Simulation summary

With r2SCAN+rVV10, we obtain for Sn₄SiGe₃Se₁₂ in P1, triclinic a volume of the conventional unit cell (20 atoms) of 547.5 Å³ and a volume per atom of 27.38 Å³.
Calculations on FeRh₆Pd in P4/mmm, tetragonal with r2SCAN meta-GGA yield a cell volume of 110.1 Å³ and a number of formula units Z of 1.
With r2SCAN meta-GGA, we obtain for Y₅Hf₃N₈ in R3̄m, rhombohedral a volume of the conventional unit cell (hexagonal axes, 48 atoms) of 637.0 Å³.
Calculations on CsK2I3 in P-3m1 with DFT (PBEsol) yield a unit-cell volume of 281.6 Å³ and a number of atoms in the cell of 6.
Calculations on ZrTa₂W₃ in P2/m, monoclinic with DFT (PBEsol) yield a volume of the unit cell of 101.8 Å³, a number of formula units Z of 1 and a volume per atom of 16.96 Å³.
With r2SCAN meta-GGA, we obtain for Hg₃Ga₂S₆ in P2₁, monoclinic a unit-cell volume (Z = 2) of 526.5 Å³ and a volume per atom of 23.93 Å³.
Calculations on Mg₂(SO₃)(SO₄) in P1̄, triclinic with r2SCAN meta-GGA yield a cell volume of 282.7 Å³ and a number of atoms in the cell of 22.
Calculations on SnReSe₄ in P2/m, monoclinic with rev-vdW-DF2 yield a cell volume V (6 atoms) of 139.4 Å³ and a volume per atom of 23.24 Å³.